formula & symmetry & theory & surface energy [J m⁻²] & surface ionisation potential (IP) of the facet [eV] \\
\hline
tetragonal Cs2Mg19Te20 & P-4m2, No. 115 & r2SCAN+rVV10, for its lowest face & 0.17 & 1.60 \\